Calculated properties

- CaBrCl (P21/m): HSE06 calculated Eg 5.97 eV
- Cs3Mn2InCl9 (P-3m1): HSE06 calculated Eg 0.29 eV
- orthorhombic KCuPtS₃ (#63): HSE06 calculated Eg 0.17 eV
- orthorhombic Ba₈Zn (#69): r²SCAN calculated Eg 0.00 eV
- tetragonal CaPtN (#131): r²SCAN calculated Eg 0.00 eV
- orthorhombic Ni₂CuSn (#59): HSE06 calculated Eg 0.00 eV
- trigonal ZrWS₃Se (#156): LDA+SOC calculated Eg 0.00 eV
- RbKNaAgF6 (F-43m), on the lattice of RbKNaCuF6: HSE06 calculated Eg 0.00 eV
- EuZn2P2 (P-3m1): optB88-vdW calculated Eg 0.00 eV
- Li3Ce2AgSe6 (C2/m): r²SCAN calculated Eg 0.67 eV
- tetragonal WNi₃Ga₂ (#123): AM05 calculated Eg 0.00 eV
- cubic CaTiZnGa (#216), on the lattice of CaScZnGa: r²SCAN calculated Eg 0.00 eV
- cubic HfMo₂O₈ (#198): TASK calculated Eg 4.44 eV
- monoclinic Ag₄CuCl₇ (#8): HSE06 calculated Eg 0.00 eV
- Ga2Ge2O7 (C2/m): HSE06 calculated Eg 4.47 eV
- trigonal Ti₂SiMoC₄ (#156): r2SCAN+SOC calculated Eg 0.00 eV
- monoclinic KNiF₅ (#4): HSE06 calculated Eg 3.39 eV
- rhombohedral ordered In₀.₈Ga₀.₂As₀.₂Sb₀.₈ (#160): HSE06 calculated Eg 0.00 eV
- rhombohedral ordered In₀.₂Ga₀.₄Al₀.₄N (#160): PBE0 calculated Eg 2.86 eV
- triclinic Zn₃PbHg₂S₆ (#1), on the lattice of Zn3CdHg2S6: HSE06 calculated Eg 1.74 eV
- K2Ba2USe6 (C2/m): r2SCAN+rVV10 calculated Eg 0.87 eV
- rhombohedral NaScBi₂O₆ (#146): LDA calculated Eg 0.82 eV
- monoclinic CaMnTi(PO₄)₃ (#9): HSE06 calculated Eg 2.56 eV
- AgCu2AsSe4 (I-42m): r2SCAN+D4 calculated Eg 0.00 eV
- tetragonal Mg₂B₂₄C (#118): HSE06 calculated Eg 3.39 eV
- tetragonal ordered ZrAl₀.₅In₀.₅ (#139): BEEF-vdW calculated Eg 0.00 eV
- BiSc3Te2 (Immm): HSE06 calculated Eg 0.00 eV
- tetragonal AgIn₅S₄Se₄ (#111): HSE06 calculated Eg 1.20 eV
- tetragonal ordered GaP₀.₂₅Sb₀.₇₅ (#115): r2SCAN+D3(BJ)-ATM calculated Eg 0.47 eV
- rhombohedral KF₃ (#166): HSE06 calculated Eg 4.59 eV
- hexagonal CePH (#194): HSE06 calculated Eg 0.85 eV
- Mo5Cu (P4/mmm): PBEsol calculated Eg 0.00 eV